First-principles data

| compound | space group | case | theory | remark | result | measured |
|---|---|---|---|---|---|---|
| FeAsTe | P21/c | at 600 K | r²SCAN | - | frequency below which phonons contribute 50% of κ$_L$ in 100 nm grains 86 1/cm; frequency below which phonons contribute 90% of κ$_L$ in 100 nm grains 170 1/cm | - |
| tin replacing silicon at the interface between MoSi$_2$(001) and Si(110) | - | incorporated dose: 1.59x10^14 at/cm2 | r²SCAN | the contact is strongly strained; an idealized interface; this method failed its lab check | energy of the substitutional solute deep inside the Si region, relative to the primary interface site 0.58 eV; substitutional impurity energy in the fifth atomic plane of silicon, referenced to the principal interfacial site 0.52 eV; relative energy (Si site in the 2nd Si atomic layer vs. main interface site) 0.38 eV; relative energy E$_{rel}$ on a lattice site in the 1st atomic plane of Si (main interface site taken as zero) 0.00 eV; energy with respect to the main interfacial site when replacing silicon in the first atomic layer of MoSi$_2$ 0.42 eV; energy at the Si site in bulk MoSi$_2$ relative to the main interface site 1.83 eV | - |
| Zr$_5$Ru | Cmmm, #65 | constrained to the Nb$_5$Ru lattice | r²SCAN | - | minimum optical phonon frequency ω$_{min}$ at the Γ point (imaginary modes negative) 63.09 1/cm | - |
| ScAu3Al | C2/m | - | r²SCAN | - | Im ε$_{inter}$ at ħω = 0.5 eV 39; Im ε$_{inter}$ at ħω = 0.75 eV 32; Im ε$_{inter}$ at ħω = 1 eV 31; Im ε$_{inter}$ at ħω = 1.25 eV 32; Im ε$_{inter}$ at ħω = 1.5 eV 28; Im ε$_{inter}$ at ħω = 2 eV 23 | - |
| NaCl-type NdTe(100) contact on hexagonal BeO(10-10) | - | - | r²SCAN+rVV10 with HSE06 band edges | this method failed a lab check: a barrier's change between two metals on one substrate; 4f levels left out | Schottky barrier to the conduction band 3.76 eV; Schottky barrier to the valence band 5.83 eV | - |
| BaSrYWO$_6$ | P2, #3 | - | HSE | - | computed E$_g$ 0.97 eV | - |
| RbCrV2O7 | P2/c | - | r²SCAN+U | - | root mean square displacement (RMSD) of V along the crystallographic a axis at 298 K 0.077 Å; root mean square displacement (RMSD) of V along the crystallographic b axis at 298 K 0.069 Å; rms vibrational amplitude of vanadium in the c direction at 298 K 0.066 Å; root mean square displacement (RMSD) of O along the crystallographic a axis at 298 K 0.095 Å; root mean square displacement (RMSD) of O along the crystallographic b axis at 298 K 0.083 Å; rms vibrational amplitude of oxygen in the c direction at 298 K 0.086 Å | - |
| Sm3Fe5O12 | Ia-3d | - | r²SCAN+U | - | stiffness coefficient c$_{11}$ 270 GPa; stiffness coefficient c$_{12}$ 111 GPa; stiffness coefficient c$_{44}$ 73.1 GPa | - |
| Zr5Te4 | I4/m | - | r²SCAN | - | superconducting gap Δ 0.061 meV; London magnetic penetration depth 94 nm; ξ 730 nm; phonon-enhanced Sommerfeld coefficient 20 mJ/(K² mol of formula units); density of states at the Fermi level for both spins 0.67 per eV per atom; ħω_p 2.5 eV | - |
| Ti4GeC2P | P-6m2 | neutral Ti vacancy (site 1 of 2), 32-atom cell, from the pure elements | GGA-PBEsol | - | ΔE$_f$ 5.86 eV | - |
| CuRuAl2 | P4/mmm | 2 + 2 superlattice | GGA-PBEsol | - | V/N 13.2 A^3/atom | - |
| TlTmSe$_2$ | R-3m, #166 | - | r²SCAN+rVV10 | - | bulk modulus B$_0$ 48 GPa | - |
| Pd$_2$PtAg | R-3m, #166 | - | r²SCAN + spin-orbit coupling | - | magnetic polarization J (spin only) 0.11 T | - |
| K$_3$Fe$_5$(PO$_4$)$_6$ | C2/c, #15 | - | r²SCAN+U | - | largest magnetic moment from the spin density integrated over an atomic sphere 4.03 μ_B; energy of the lowest competing magnetic order relative to the lowest altermagnetic order -7.0 meV per magnetic atom | - |
| CaRuCuSi$_2$ | F222, #22 | ordered, space group F222 | r²SCAN | - | density 5.274 g/cm³; mean nearest-neighbor separation 2.498 Å; unit-cell edge length a 5.622 Å; cell length b 9.969 Å; cell length c 17.59 Å | - |
| Cs$_2$Hg$_6$S$_7$ | P4$_2$nm, #102 | - | r²SCAN0 | - | computed E$_g$ 2.30 eV | band gap 1.63 eV (tetragonal) |